| Formula | Symmetry | Functional | Result |
|---|---|---|---|
| AuRhTaZn | P4mm, no. 99 | r²SCAN | nearest neighbours (Rh–Zn) 2.60 Å; nearest neighbours (Ta–Rh) 2.73 Å; nearest neighbours (Au–Zn) 2.75 Å |
| Ge₂RhSrZn | I4̄m2, no. 119 | r²SCAN | nearest neighbours (Rh–Ge) 2.51 Å; nearest neighbours (Zn–Ge) 2.51 Å; nearest neighbours (Sr–Ge) 3.29 Å |
| Br₄Li₂Mn | Cmmm, no. 65 | r2SCAN+U | nearest neighbours (Mn–Br) 2.70 Å; nearest neighbours (Li–Br) 2.75 Å |
| Na2TiSe3 | P21/m | r²SCAN | nearest neighbours (Ti–Se) 2.38 Å; nearest neighbours (Na–Se) 2.90 Å |
| PuRb₄S₁₂U₃ | Im3̄m, no. 229 | r2SCAN+rVV10 | nearest neighbours (U–S) 2.54 Å; nearest neighbours (Pu–S) 2.65 Å; nearest neighbours (Rb–S) 3.67 Å |
| AsErSe | Pnma, no. 62 | r²SCAN | nearest neighbours (As–As) 2.56 Å; nearest neighbours (Er–Se) 2.86 Å |
| Au₂La₃ | P4/mbm, no. 127 | r²SCAN | nearest neighbours (Au–Au) 3.08 Å; nearest neighbours (La–Au) 3.21 Å |
| CuF₈Na₆ | I4/mmm, no. 139 | r2SCAN+U | nearest neighbours (Cu–F) 1.91 Å; nearest neighbours (Na–F) 2.27 Å |
| Fe3GeC | C2/c | r²SCAN | nearest neighbours (Fe–C) 1.91 Å; nearest neighbours (Fe–Ge) 2.44 Å |
| Cu₂F₈LaNa | I422, no. 97 | r²SCAN | nearest neighbours (Cu–F) 1.89 Å; nearest neighbours (La–F) 2.42 Å; nearest neighbours (Na–F) 2.43 Å |
| Al₂Pd₈Zr | C2/m, no. 12 | r²SCAN | nearest neighbours (Pd–Al) 2.50 Å; nearest neighbours (Zr–Pd) 2.67 Å |
| PdSbTi₆ | Pm3̄, no. 200 | r²SCAN | nearest neighbours (Ti–Ti) 2.47 Å; nearest neighbours (Ti–Pd) 2.84 Å; nearest neighbours (Ti–Sb) 2.88 Å |